When orthorhombic sodium mercury nickel fluoride (Na2HgNiF7) [Imma] is calculated with HSE06, the calculated energy band gap is 3.29 eV.